Sc₂GaN₃ in I4/mmm was studied in TPSS, where its unit cell volume equals 131.9 Å³ and its number of atoms in the cell equals 12.